DFT results

Crystal & Symmetry & Theory & Result \\
\hline
Eu$_{3}$In$_{2}$P$_{4}$ & Pnnm & revPBE+D3 & unit cell volume 424.3 Å³; number of formula units Z 2 \\
Mg$_{2}$Rh$_{4}$AlSi & P4/mmm & DFT (r2SCAN) & volume of the unit cell 107.5 Å³; number of atoms in the cell 8; volume per atom 13.44 Å³ \\
LiSeSbS & Pm & DFT (r2SCAN) & cell volume (Z = 1) 94.24 Å³ \\
TiO2-II & Pbcn & DFT-PBE & conventional cell volume 126.0 Å³; number of atoms in the cell 12; volume per atom 10.50 Å³ \\
ScZr$_{5}$ & P-62m & DFT (r2SCAN) & volume of the unit cell (Z = 1) 141.3 Å³ \\
Th$_{2}$Ir$_{2}$Si & C2/c & DFT (r2SCAN) & volume of the conventional unit cell 420.2 Å³; number of formula units Z 4; volume per atom 21.01 Å³ \\
Y$_{3}$InN$_{2}$ & P6$_{3}$/mmc & PET-OMat-S (machine-learned potential) & cell volume V (Z = 2) 228.5 Å³ \\
Cd$_{3}$Zn$_{2}$Te$_{4}$Se & Cm & DFT-PBEsol & volume of the conventional unit cell (20 atoms) 604.5 Å³ \\
zinc-blende MgSe & F-43m & PBEsol+D3 & volume of the conventional unit cell 207.6 Å³; number of formula units Z 4 \\
Cu2Ga2Se3S & I4/mmm & DFT-PBEsol & unit cell volume 276.6 Å³; number of formula units Z 2; volume per atom 17.29 Å³ \\
Zn$_{2}$AlNO$_{2}$ & Cmc2$_{1}$ & DFT-PBEsol & cell volume 270.2 Å³; number of formula units Z 4 \\
NbW5 & C2/m & PET-OMat-S (machine-learned potential) & volume of the conventional unit cell (12 atoms) 197.7 Å³ \\